Task: estimate the LDA result for SrPbBi₂ in P4/mmm, tetragonal.
Answer: cell volume V 119.5 Å³ and number of atoms in the cell 4

Task: estimate the SevenNet-0+D3(BJ) (machine-learned potential) result for C₁₀H₈FNO₂S in P1̄, triclinic.
Answer: unit-cell volume (Z = 2) 475.2 Å³

Q: What does LDA give for MoRu in Pm-3m (remark: doubtful)?
A: The cell volume V is 28.68 Å³ and the number of formula units Z is 1.

Task: estimate the r²SCAN result for Sc₄S₃ in Cmmm, orthorhombic.
Answer: cell volume V 269.3 Å³, number of formula units Z 2 and volume per atom 19.24 Å³

Task: estimate the r²SCAN result for MoWPt₆Cu₄ in I4/mmm, tetragonal.
Answer: unit-cell volume 337.9 Å³ and number of formula units Z 2

Q: What does HSE06+D3 give for LaAl in Cmcm, orthorhombic?
A: The conventional cell volume is 398.2 Å³ and the number of formula units Z is 8.

Q: What does PBE+D3(BJ) give for CdGeBr6 in R3?
A: The unit cell volume (hexagonal axes, Z = 3) is 709.2 Å³.

Task: estimate the r²SCAN result for BaSr₅As₃ in P1, triclinic.
Answer: volume of the conventional unit cell (45 atoms) 1632 Å³ and volume per atom 36.27 Å³

Q: What does r²SCAN give for RhSn₁₀Ge₄SbO₃₂ in Fmmm, orthorhombic?
A: The unit cell volume (192 atoms) is 2166 Å³.

Task: estimate the OFR2 result for BaRu₂BP in I4mm, tetragonal.
Answer: volume of the conventional unit cell 184.5 Å³ and number of formula units Z 2

Q: What does PBEsol give for Sc₂Co₃Ir₃B₄ in P6/mmm, hexagonal?
A: The cell volume V (Z = 1) is 138.2 Å³ and the volume per atom is 11.52 Å³.

Q: What does PET-OMAD-S+D3(BJ) (machine-learned potential) give for ilmenite-type CdTiO₃?
A: The conventional cell volume (hexagonal axes, Z = 6) is 344.9 Å³.

Task: estimate the PBEsol result for InGa₆PN₃Sb₃ in Cm, monoclinic.
Answer: unit-cell volume 525.2 Å³ and number of atoms in the cell 28

Q: What does r²SCAN give for Sn₃WN₆ in Cmc2₁, orthorhombic?
A: The volume of the conventional unit cell (Z = 4) is 513.5 Å³.

Task: estimate the SevenNet-0 (machine-learned potential) result for SrCO₃ in C2/m, monoclinic.
Answer: cell volume V (Z = 4) 280.1 Å³

Q: What does PBEsol give for MgCdZrGeO₆ in R3, rhombohedral?
A: The unit cell volume (hexagonal axes, 30 atoms) is 334.6 Å³.